First-principles data

Fe2Mo2O7(SeO3)2·H2O [C2/c] by r²SCAN+U → E above hull 0.0 meV per atom, crystallographic density D_x 4.19 g/cm3 [lab value: density = 4.223 g/cm³ (calculated from cell, X-ray diffraction)]
SrCaCuF6 [C2/c] by r²SCAN+U → E above hull 96 meV per atom, crystallographic density D_x 3.65 g/cm3
BaTeSe3 [P21/m] by r²SCAN+rVV10 → E above hull 35 meV per atom, cohesive energy of the solid 3.57 eV per atom, crystallographic density D_x 5.29 g/cm3, SOC-corrected formation energy -0.994 eV per atom
C26H20B2Cl2N4O4 [P-1] by r²SCAN+rVV10 → E above hull 270 meV per atom, cohesive energy of the solid 5.29 eV per atom, crystallographic density D_x 1.54 g/cm3
CsRbPuO3 [C2/c] by r²SCAN → E above hull 67 meV per atom, cohesive energy of the solid 4.58 eV per atom, crystallographic density D_x 5.83 g/cm3, SOC-corrected formation energy -2.412 eV per atom
Li2AgAuI4 [I-42m] by r²SCAN+rVV10 → E above hull 71 meV per atom, cohesive energy of the solid 2.70 eV per atom, crystallographic density D_x 5.24 g/cm3, SOC-corrected formation energy -0.670 eV per atom
K3Ce2PuTe6 [C2/m] by r²SCAN+rVV10 → E above hull 0.0 meV per atom, cohesive energy of the solid 4.11 eV per atom, crystallographic density D_x 5.22 g/cm3, SOC-corrected formation energy -1.583 eV per atom
AgVO(AsO4) [P21/c] by r²SCAN+U → E above hull 0.0 meV per atom, crystallographic density D_x 5.35 g/cm3
BaIn2Se4 [I422] by r²SCAN+rVV10 → E above hull 28 meV per atom, cohesive energy of the solid 3.84 eV per atom, crystallographic density D_x 5.23 g/cm3
Ba3Cu2O5 [Immm] by r²SCAN → E above hull 26 meV per atom, cohesive energy of the solid 4.84 eV per atom, crystallographic density D_x 6.33 g/cm3
PbInCrCl6 [P312] by r²SCAN+U+rVV10 → E above hull 84 meV per atom, crystallographic density D_x 3.72 g/cm3, SOC-corrected formation energy -1.206 eV per atom
Bi2O3 [P21/c] by r²SCAN → E above hull 10 meV per atom, cohesive energy of the solid 3.89 eV per atom, crystallographic density D_x 9.17 g/cm3, SOC-corrected formation energy -1.106 eV per atom [lab value: Bi2O3 (monoclinic, P21/c): cohesive energy = 3.573 eV per atom (0 K), density = 9.04 g/cm³, formation enthalpy = -574 kJ/mol (298 K)]